DFT results

According to r2SCAN, NaGaO2 [R-3m] has a conventional cell volume (hexagonal axes, 12 atoms) of 147.4 Å³.
According to rev-vdW-DF2, TiCr3Te8 [R-3m] has a conventional cell volume (hexagonal axes) of 943.9 Å³ and a number of atoms in the cell of 36.
At the PET-OMAD-S (machine-learned potential) level, Ga3PAsSb [Cm] shows a conventional cell volume of 281.7 Å³ and a number of formula units Z of 2.
At the optPBE-vdW level, PbCd2SnS4 [Pmmm] shows a conventional cell volume of 190.2 Å³, a number of formula units Z of 1 and a volume per atom of 23.77 Å³.
At the PBEsol level, CuAu5 [C2/m] shows a conventional cell volume (12 atoms) of 193.7 Å³.
At the PBEsol level, NaMoO3 [No. 167] shows a conventional cell volume (hexagonal axes, Z = 6) of 342.6 Å³ and a volume per atom of 11.42 Å³.
At the r2SCAN level, antiperovskite Mn3ZnN [Pm-3m] shows a conventional cell volume (Z = 1) of 61.25 Å³.
At the LDA level, rock-salt SnTe shows a conventional cell volume of 246.7 Å³, a number of atoms in the cell of 8 and a volume per atom of 30.83 Å³.
At the mBEEF level, MgTiF6 [No. 225] shows a conventional cell volume (Z = 4) of 452.9 Å³.
At the r2SCAN level, Ga6P3As2Sb [No. 1] shows a conventional cell volume of 268.2 Å³ and a number of atoms in the cell of 12.
At the PBEsol level, W2Al [No. 164] shows a conventional cell volume (3 atoms) of 45.95 Å³.
At the PBEsol level, PtCu [Pmmn] shows a conventional cell volume of 53.52 Å³ and a number of atoms in the cell of 4.
According to r2SCAN, KICl2 [No. 15] has a conventional cell volume (Z = 4) of 605.7 Å³.
At the PBEsol level, hcp Pd [No. 194] shows a conventional cell volume (2 atoms) of 29.36 Å³.
At the r2SCAN+rVV10 level, Zn2In2S5 [No. 164] shows a conventional cell volume of 200.7 Å³ and a number of formula units Z of 1.
At the r2SCAN+rVV10 level, PtSn(NH3)4Cl6 [No. 64] shows a conventional cell volume (96 atoms) of 1320 Å³ and a volume per atom of 13.75 Å³.